Calculations on As₃Se₄ [C2/m, #12] with r²SCAN+rVV10 yield a nearest neighbours (As–Se) of 2.39 Å. With r²SCAN+rVV10, we obtain for C₁₄H₉F₃N₄O [P-1, #2] a nearest neighbours (C–C) of 1.36 Å. Calculations on CaScPd₂ [P4/mmm, #123] with r2SCAN yield a nearest neighbours (Sc–Pd) of 2.81 Å and a nearest neighbours (Ca–Pd) of 3.11 Å. With r2SCAN, we obtain for Co₄Rh₃Ir₂ [C2/m, #12] a nearest neighbours (Co–Rh) of 2.51 Å and a nearest neighbours (Co–Ir) of 2.61 Å. Calculations on MgIn₂F₈ [C2/m, #12] with r2SCAN yield a nearest neighbours (Mg–F) of 1.90 Å and a nearest neighbours (In–F) of 2.02 Å. With r2SCAN, we obtain for Zr3MoAl8 [R3m] a nearest neighbours (Al–Al) of 2.60 Å, a nearest neighbours (Zr–Al) of 3.00 Å and a nearest neighbours (Mo–Al) of 3.04 Å. With r2SCAN, we obtain for NiBi₂ [C2/m, #12] a nearest neighbours (Ni–Ni) of 2.61 Å and a nearest neighbours (Ni–Bi) of 2.72 Å. Calculations on Co₃RuSb₈ [P2/m, #10] with r2SCAN yield a nearest neighbours (Co–Sb) of 2.54 Å and a nearest neighbours (Ru–Sb) of 2.65 Å. Calculations on Cs5CaNi4F15 [P63/mmc] with r²SCAN+U yield a nearest neighbours (Ni–F) of 2.00 Å, a nearest neighbours (Ca–F) of 2.27 Å and a nearest neighbours (Cs–F) of 3.05 Å. Calculations on Eu₂Os₂Si₂B [C2/m, #12] with r2SCAN yield a nearest neighbours (Os–B) of 1.97 Å, a nearest neighbours (Os–Si) of 2.39 Å and a nearest neighbours (Eu–B) of 2.80 Å. Calculations on InAlF₆ [C2/m, #12] with r²SCAN+rVV10 yield a nearest neighbours (Al–F) of 1.79 Å and a nearest neighbours (In–F) of 2.06 Å. Calculations on MgBeS₂ [Cm, #8] with r2SCAN yield a nearest neighbours (Be–S) of 2.10 Å and a nearest neighbours (Mg–S) of 2.41 Å. Calculations on Cs₂HgIBr₃ [P2₁/m, #11] with r²SCAN+rVV10 yield a nearest neighbours (Hg–Br) of 2.64 Å, a nearest neighbours (Hg–I) of 2.74 Å and a nearest neighbours (Cs–Br) of 3.59 Å. Calculations on NaCeGa4S8 [Fddd] with r2SCAN yield a nearest neighbours (Ga–S) of 2.25 Å, a nearest neighbours (Ce–S) of 3.01 Å and a nearest neighbours (Na–S) of 3.05 Å. With r²SCAN+U+rVV10, we obtain for FeRuBr6 [Cm] a nearest neighbours (Fe–Br) of 2.49 Å and a nearest neighbours (Ru–Br) of 2.50 Å. Calculations on C14 Laves phase TiCr₂ with r2SCAN yield a nearest neighbours (Cr–Cr) of 2.38 Å and a nearest neighbours (Ti–Cr) of 2.78 Å.